formula	symmetry	theory	result
hexagonal Sr5InAl5	#187	r²SCAN	minimum Al–Al interatomic distance 2.72 Å; nearest-neighbour Sr–Al distance 3.34 Å; nearest-neighbour Sr–In distance 3.39 Å
C14 Laves phase ErRe2	-	r²SCAN	minimum Re–Re interatomic distance 2.62 Å; nearest-neighbour Er–Re distance 3.12 Å
cubic Au2Si	#225	r²SCAN	nearest-neighbour Au–Si distance 2.59 Å
Ba2PdAu	P4/mmm	r²SCAN	nearest-neighbour Ba–Pd distance 3.36 Å; nearest-neighbour Ba–Au distance 3.44 Å
monoclinic MnCu6Zn2	#12	r²SCAN	minimum Cu–Cu interatomic distance 2.54 Å; nearest-neighbour Cu–Zn distance 2.54 Å; nearest-neighbour Mn–Cu distance 2.57 Å
C7H9N2NaO6	P-1	r²SCAN+rVV10	minimum C–C interatomic distance 1.38 Å; nearest-neighbour Na–O distance 2.36 Å
orthorhombic La2MgGa	#63	r²SCAN	nearest-neighbour Mg–Ga distance 2.87 Å; minimum La–La interatomic distance 3.17 Å
SrCe2PN5	I4/mcm	r²SCAN	nearest-neighbour P–N distance 1.66 Å; nearest-neighbour Ce–N distance 2.34 Å; nearest-neighbour Sr–N distance 2.68 Å
monoclinic Rb2KEuI6	#12	r²SCAN+rVV10	nearest-neighbour Eu–I distance 3.09 Å; nearest-neighbour K–I distance 3.40 Å; nearest-neighbour Rb–I distance 3.65 Å
Gd2Re2C3	C2/m	r²SCAN	nearest-neighbour Re–C distance 1.99 Å; nearest-neighbour Gd–C distance 2.44 Å
orthorhombic ZrRh5	#65	r²SCAN	minimum Rh–Rh interatomic distance 2.66 Å; nearest-neighbour Zr–Rh distance 2.74 Å
Li5BiSi2O8	C2	r²SCAN	nearest-neighbour Si–O distance 1.61 Å; nearest-neighbour Li–O distance 1.88 Å; nearest-neighbour Bi–O distance 2.19 Å
Ir2CuZn5	I4/mmm	r²SCAN	nearest-neighbour Cu–Zn distance 2.65 Å; nearest-neighbour Ir–Zn distance 2.65 Å; minimum Zn–Zn interatomic distance 2.65 Å
Ba2Pt7In12	P-6	r²SCAN	nearest-neighbour Pt–In distance 2.72 Å; nearest-neighbour Ba–In distance 3.49 Å; nearest-neighbour Ba–Pt distance 3.50 Å
tetragonal MgHfZr2C	#123	r²SCAN	nearest-neighbour Hf–C distance 2.26 Å; nearest-neighbour Zr–C distance 2.30 Å; nearest-neighbour Mg–Zr distance 3.22 Å
orthorhombic KGdHgTe3	#63	r²SCAN+rVV10	nearest-neighbour Hg–Te distance 2.79 Å; nearest-neighbour Gd–Te distance 3.13 Å; nearest-neighbour K–Te distance 3.56 Å
cubic TmRh3C	#221	r²SCAN	nearest-neighbour Rh–C distance 2.06 Å; nearest-neighbour Tm–Rh distance 2.91 Å
double perovskite Cs2NaFeCl6	Fm-3m	r²SCAN+U+rVV10	nearest-neighbour Fe–Cl distance 2.40 Å; nearest-neighbour Na–Cl distance 2.73 Å; nearest-neighbour Cs–Cl distance 3.63 Å
β-strontium imide	-	r²SCAN	nearest-neighbour N–H distance 1.03 Å; nearest-neighbour Sr–N distance 2.56 Å
monoclinic Sr6Pd3Ag	#11	r²SCAN	minimum Pd–Pd interatomic distance 2.83 Å; nearest-neighbour Pd–Ag distance 2.89 Å; nearest-neighbour Sr–Pd distance 3.00 Å
monoclinic Pd(NH3)4Cl2·4NH3	#14	r²SCAN+rVV10	nearest-neighbour N–H distance 1.02 Å; nearest-neighbour Pd–N distance 2.05 Å; nearest-neighbour H–Cl distance 2.30 Å
orthorhombic MgZr2Ir2	#71	r²SCAN	nearest-neighbour Mg–Ir distance 2.65 Å; nearest-neighbour Zr–Ir distance 2.72 Å
Rb2LiBrF6	Pmmn	r²SCAN	nearest-neighbour Li–F distance 1.82 Å; nearest-neighbour Br–F distance 1.91 Å; nearest-neighbour Rb–F distance 2.77 Å
hexagonal CaAg5	#191	r²SCAN	minimum Ag–Ag interatomic distance 2.79 Å; nearest-neighbour Ca–Ag distance 3.22 Å